BaSr₂RhO₅ [Immm]
functional: PET-MAD-S 1.6 (machine-learned potential)
unit cell volume (Z = 2): 271.3 Å³

Y₃Pt₄Si₄ [Immm]
functional: DFT-r2SCAN
unit cell volume (22 atoms): 388.5 Å³

ordered In₀.₅Al₀.₁₂₅Ga₀.₃₇₅S₀.₅Se₀.₅ [Pm]
functional: MACE-MPA-0+D3(BJ) (machine-learned potential)
unit-cell volume: 414.4 Å³
number of atoms in the cell: 16
volume per atom: 25.90 Å³

Ta₃W [P4/mmm]
functional: r2SCAN+D3(BJ)-ATM+SOC
cell volume (4 atoms): 69.06 Å³

Ca₂Au₂Bi [Cmmm]
functional: DFT-r2SCAN
unit cell volume: 253.3 Å³
number of formula units Z: 2

CsPr(CO₃)₂ [C2/c]
functional: r2SCAN+rVV10
volume of the unit cell (40 atoms): 606.8 Å³

MgSb₂S₄ [Pbam]
functional: r2SCAN+rVV10
unit cell volume: 375.2 Å³
number of atoms in the cell: 14

ZrBrCl [P3̄m1]
functional: vdW-DF-cx
conventional cell volume: 274.6 Å³
number of formula units Z: 4